First-principles data

formula & symmetry & system & functional & mean lattice thermal conductivity at 300 K by the Boltzmann equation in r2SCAN+U, with one element's mass changed [W/(m K)] & lattice thermal conductivity in its best direction at 300 K by the Boltzmann equation in r2SCAN+U, with one element's mass changed [W/(m K)] & lattice thermal conductivity in its worst direction at 300 K by the Boltzmann equation in r2SCAN+U, with one element's mass changed [W/(m K)] & ratio of the best direction's lattice thermal conductivity to the worst's at 300 K by the Boltzmann equation in r2SCAN+U, with one element's mass changed & mean lattice thermal conductivity with one isotope of each element at 300 K by the Boltzmann equation in r2SCAN+U, with one element's mass changed [W/(m K)] & mean width of the phonons, as a share of their frequency, at 300 K by the Boltzmann equation in r2SCAN+U, with one element's mass changed [%] \\
\hline
CuCo2AuO4 & No. 187 & temperature: 300, mass of: Au, mass: 107.9 & Boltzmann equation in r2SCAN+U, with Au's mass set to 107.9 & 76.54 & 88.00 & 53.63 & 1.64 & 77.56 & 1.32 \\